First-principles data

At the PBEsol+DMFT level, La1 Ni1 Sb1 (space group P6$_3$/mmc, no. 194) (ε$_{biax}$ = +3.6% in the (10$\bar{1}$0) plane, all other strains zero) shows an electronic heat capacity coefficient γ of 4.101 mJ/(mol K²).